First-principles data

- (VO)2(SeO3)2·5H2O (C2/c): r²SCAN+U+rVV10 bulk/shear modulus ratio 2.24, longitudinal elastic wave velocity (v_l) 4.54 km/s, sound velocity v_T (shear mode) 2.41 km/s, average sound speed v_avg 2.69 km/s, θ_Debye 372 K, glass limit of κ_lat 1.1 W m⁻¹ K⁻¹